Simulation summary

At the PET-OMAD-S (machine-learned potential) level, Ta5NbSb2 in P-4m2, #115 shows a unit-cell volume (8 atoms) of 143.8 Å³.

According to r²SCAN, HfZr3Se8 in P-43m, #215 has a unit-cell volume (12 atoms) of 287.0 Å³.

According to GGA-PBEsol, HgMnSSe in Cm, #8 (remark: not the ground state) has a unit-cell volume (Z = 4) of 393.4 Å³.

According to GGA-PBEsol, Cs2WF4Cl2 in P4/mmm has a unit-cell volume (9 atoms) of 193.0 Å³.

According to PET-MAD-S 1.6 (machine-learned potential), SrCu in R-3m, #166 has a unit-cell volume (hexagonal axes, Z = 6) of 375.8 Å³.

At the PET-OMat-S (machine-learned potential) level, Sr2CdWO6 in Imm2 shows a unit-cell volume (Z = 2) of 292.5 Å³.

At the r²SCAN level, beta-bismuth orthotantalate shows a unit-cell volume (Z = 4) of 326.9 Å³.

According to r2SCAN+D3(BJ)-ATM, Cs2CaTeS in Ima2, #46 has a unit-cell volume of 869.7 Å³ and a number of formula units Z of 4.

According to CHGNet 0.3.0 (machine-learned potential), Mn2CoIn in F-43m (remark: not the ground state) has a unit-cell volume of 228.9 Å³ and a number of atoms in the cell of 16.

At the r2SCAN+rVV10 level, Mn2CoS6 in C2/m, #12 shows a unit-cell volume (18 atoms) of 314.1 Å³.

At the GGA-PBE level, Fe3GaP in Pm-3m, #221 shows a unit-cell volume (5 atoms) of 73.61 Å³.

According to r²SCAN, YIn3O6 in P6/mmm has a unit-cell volume of 271.2 Å³, a number of atoms in the cell of 20 and a volume per atom of 13.56 Å³.